DFT results

Formula & Symmetry & Theory & Result \\
\hline
fluorite-type strontium chloride & - & B3LYP & unit cell volume (Z = 4) 356.6 Å³ \\
Cs2Cu3NiF10 & P-1 & r²SCAN+U & volume of the conventional unit cell (16 atoms) 245.1 Å³ \\
scheelite-type sodium pertechnetate & - & r2SCAN & volume of the conventional unit cell (24 atoms) 328.1 Å³; volume per atom 13.67 Å³ \\
RhNb & P4/mmm & r2SCAN & volume of the conventional unit cell 31.27 Å³; number of atoms in the cell 2 \\
La2AuAl7 & P4mm & r²SCAN+rVV10 & unit cell volume (Z = 1) 208.4 Å³ \\
Ga$_2$MgAs$_2$Te$_2$S$_2$ & P$\bar{3}$m1 & r²SCAN+rVV10 & cell volume (9 atoms) 226.3 Å³; volume per atom 25.14 Å³ \\
GaWN3 & Cc & r2SCAN & volume of the unit cell (Z = 4) 331.4 Å³ \\
GaYLa$_2$ & P4/mmm & PET-OMAD-S (machine-learned potential) & conventional cell volume (4 atoms) 108.4 Å³ \\
YbSb2O4I & P4/mmm & r2SCAN & unit-cell volume (Z = 1) 132.6 Å³ \\
antiperovskite Ba3SnO & Pm-3m & SevenNet-l3i5 (machine-learned potential) & volume of the unit cell (5 atoms) 168.3 Å³ \\
AuV & P4/mmm & HISS & unit cell volume (Z = 1) 30.29 Å³ \\
zinc-blende ZnO & - & MACE-MPA-0 (machine-learned potential) & cell volume 99.40 Å³; number of atoms in the cell 8 \\
Zn$_4$HgMg$_3$Te$_8$ & P3m1 & PBEsol & volume of the conventional unit cell (16 atoms) 492.3 Å³; volume per atom 30.77 Å³ \\
WMgS$_4$ & P2/c & PBEsol & volume of the unit cell (12 atoms) 240.1 Å³ \\
NbAl4 & I4/m & r2SCAN & conventional cell volume (10 atoms) 160.4 Å³; volume per atom 16.04 Å³ \\
RhTaSe$_4$ & Pmn2$_1$ & r²SCAN+rVV10 & unit cell volume 524.6 Å³; number of formula units Z 4; volume per atom 21.86 Å³ \\